Calculated properties

| Formula | Case | Method | avg. dopant–NN distance (4 neighbors) [Å] | Volumetric strain based on volume per atom [%] |
|---|---|---|---|---|
| chalcopyrite cadmium tin arsenide | In(Cd), 1 in 8 | PBEsol | 2.669 | 0.810 |